Simulation summary

compound; space group; functional; result
Fe₇Ga intermetallic; I4/mmm; TPSS; theoretical bandgap 0.0 eV
YPtB4; I4/mmm; DFT-r2SCAN; "density of states at the Fermi level with spin-orbit coupling 0.18 per eV per atom; atomization energy per atom with SOC 6.33 eV atom⁻¹"
Pd₆GaAl₂ intermetallic; P4₂/mnm; DFT-r2SCAN; "V_zz at the Ga nucleus 2.86 ×10²¹ V/m²; (V_xx − V_yy)/V_zz at the Ga site 0.01; magnitude of the Ga quadrupole coupling constant 11.8 MHz; highest nuclear quadrupole resonance frequency of gallium 5.91 MHz; V_zz at the Al nucleus -0.85 ×10²¹ V/m²; (V_xx − V_yy)/V_zz at the Al site 0.47"
YOF(01-12)/Bi₂O₂Se(112) interface, lattice match 4; -; r²SCAN+rVV10; "W_sep 0.602 J m⁻²; d_min (film–substrate) 2.30 angstrom; dipole potential step across the interface -0.0869 eV"